Computed values

formula & symmetry & case & functional & remark & result & observed \\
\hline
Co2ClF3 & C2/m & - & HSE & - & calculated monolayer band gap 4.77 eV & - \\
stannite Ag2ZnSnS4 & - & +1% biaxial strain parallel to (110) & HSE & - & volume 23.5 Å³/atom & - \\
MgTe & P63/mmc & - & r2SCAN+rVV10 & - & in-plane (ab) electron effective mass 0.27 mₑ; c-axis electron effective mass 0.24 mₑ & - \\
AlPO4(10-10) grown on cubic C(110), fit 2 & - & - & r2SCAN+rVV10 with HSE06 band edges & - & ΔEv (AlPO4 relative to C) -3.27 eV & - \\
C15H12N4S & P-1 & - & r2SCAN+rVV10 & - & mean Bader effective charge QB of C 0.27 e; mean Bader effective charge QB of H 0.10 e; mean Bader effective charge QB of N -1.30 e; mean Bader effective charge QB of S 0.04 e & - \\
MoVSeTe3 & P3m1 & - & r2SCAN+rVV10 & doubtful: it includes the strain energy of another functional's geometry & heat of formation -0.45 eV per atom & - \\
WMoTe2Se2 & P-3m1 & - & r2SCAN+rVV10 & - & closest W–Se contact distance 2.55 Å; closest Mo–Te contact distance 2.70 Å & - \\
Sc2Ni15Cu2 & R-3m & - & r²SCAN & - & volume 11.9 Å³/atom & - \\
Ba3CaCo2O8 & P-3m1 & - & r2SCAN+U shifted to the HSE06 gap & - & refractive index extrapolated to infinite wavelength 2.03; high-frequency relative permittivity 4.10; refractive index at 589 nm 2.12; static electronic birefringence 0.125; refractive-index anisotropy at 589 nm 0.142; Abbe number 12 & - \\
rock-salt KCl & Fm-3m & - & r2SCAN+rVV10 & - & shear modulus G 11.0 GPa; elastic modulus 28.0 GPa; Poisson ratio (ν) 0.28; volumetric mass density 2.04 g/cm^3; incompressibility K 21.0 GPa; A^U 2.4 & shear modulus = 9.46 GPa (rock salt, 298 K, Hill average from single-crystal elastic constants, ultrasonic pulse), Young's modulus = 24 GPa (298 K, forged single crystal), Poisson's ratio = 0.278 (NaCl structure, polycrystal, 298 K, Voigt-Reuss-Hill average of single-crystal constants, from single-crystal elastic constants), density = 1984 kg/m³ (sylvine), bulk modulus = 18.1 GPa (adiabatic) \\
Cs6Au4BrCl & I4/mmm & - & r²SCAN & without LO-TO splitting & maximum zone-center phonon frequency (no LO-TO splitting) 104 cm-1 & - \\
LiTiVO4 & Imma & - & r2SCAN+U & - & shear modulus G 72 GPa; elastic modulus 183 GPa & - \\
HPbOI & Pnma & (010) surface, 10.4 Å film & HSE & - & calculated lowest direct band-gap energy E_dir 3.770 eV & - \\
eta-UO3 & - & - & r2SCAN + SOC & - & valence-band spin splitting Δv 27 meV; valence-band spin-splitting constant 0.26 eV Å; spin splitting ΔCB 29 meV & - \\
Bi2Cu4S5 & R-3m & - & r²SCAN & - & DOS at EF with SOC 0.41 per eV per atom & - \\
C22H18CuEr2N2O18 & P-1 & - & r2SCAN+rVV10 & - & shear modulus G 10.1 GPa; elastic modulus 26.3 GPa; Poisson ratio (ν) 0.30; volumetric mass density 2.64 g/cm^3; incompressibility K 18.5 GPa; A^U 2.8 & - \\
AsSe2 & C2/m & - & r2SCAN+rVV10 & - & NN Se–Se separation 2.37 Å; closest As–Se contact distance 2.38 Å & - \\
Ti2Fe2Ir2ZnAl & P-4m2 & - & r²SCAN & - & shear modulus G 91.1 GPa; elastic modulus 236 GPa; Poisson ratio (ν) 0.29; volumetric mass density 10.6 g/cm^3; incompressibility K 191 GPa; A^U 1.1 & - \\
InAl2P3 & Cc & - & HSE & - & calculated energy gap 2.32 eV & - \\
Ag2Ta4O11 & R-3c & - & r2SCAN with the gap of HSE06, with independent particles & - & imaginary part of the film's refractive index at 365 nm 0.00; thin-film refractive index (n) at λ = 365 nm 2.42 & - \\
Cd3HgS2Se2 & R3m & (11-20) face, 4.2 Å thick film & GGA-PBEsol & - & calculated energy gap 1.73 eV & - \\
RuRh3Be16Al4 & P3m1 & - & GGA-PBEsol & - & electrical resistivity of a square nanowire 8 nm wide at room temperature 45.7 uOhm cm & - \\
In2Se3 & Cc & Se on In's site, site 4a at 0.03 0.26 0.5 & r2SCAN+rVV10 with HSE06 band edges & further charges may be stable & ZPL (e⁻ capture at q = 0) 0.81 eV; Franck-Condon shift dFC for capture of an electron by a center of charge 0 0.50 eV; average vibrational quantum for electron capture by a centre of charge 0 19 meV; Huang–Rhys factor S (lower bound, electron capture, q = 0) 26.6; classical barrier for electron capture by multiphonon emission at a center of charge 0 0.05 eV & - \\
Hf2TiS6 & C2/m & substitutional niobium impurity at the titanium site (Nb_Ti) & r2SCAN+rVV10 with HSE06 band edges & - & photoluminescence linewidth at room temperature for recombination of a valence-band hole with the defect in charge state 0 0.32 eV & - \\
Ir(111) on BaO-ended BaTiO3(001) (cubic perovskite structure) & - & - & r2SCAN+rVV10 & this method failed a lab check: a work of adhesion's change between two substrates & work of separation 0.780 J/m2; work of adhesion Wad (at most 2γ_metal) 0.780 J/m2; Young's contact angle 137 ° & - \\
TaCo5Ga4 & P4/mmm & - & r²SCAN & - & DOS at EF with SOC 0.33 per eV per atom & - \\
2H-MoS2 & - & temperature: 300 & Boltzmann equation in r2SCAN+D4 & - & Tr(κL)/3 at room temperature from DFT (r2SCAN) and the Boltzmann transport equation 66.62 W m⁻¹ K⁻¹; lattice thermal conductivity along the least conductive direction at room temperature (dispersion-corrected r2SCAN) 3.84 W m⁻¹ K⁻¹; max-to-min anisotropy ratio of the phonon thermal conductivity at room temperature from r²SCAN BTE calculations 25.51; average frequency-normalised phonon broadening at room temperature from r2SCAN including dispersion interactions 0.2 %; relative coherence contribution to the lattice thermal conductivity at room temperature (BTE, r2SCAN) 0.04 % & thermal conductivity = 52 W/(m K) (298 K, few-layer) \\
LaMn2AsN2 & P21/m & - & r²SCAN & - & volumetric mass density 6.23 g/cm^3 & - \\
Ca2Pd3As & R-3m & using the Ca2Ni3As cell parameters & TM & - & density of electronic states g(E) within roughly 0.2 eV on either side of the Fermi level 0.414 states/eV per atom & - \\
Li2SrZn2Ge2 & R-3m & - & r²SCAN & - & average imaginary part of the interband relative permittivity (800–2500 nm) 6.5 & - \\
Lu4O5 & C2 & - & r²SCAN & - & volume 15.4 Å³/atom & - \\
SrZrN2 & P-6m2 & - & r²SCAN & - & magnetization M 0.00 μ_B/atom & - \\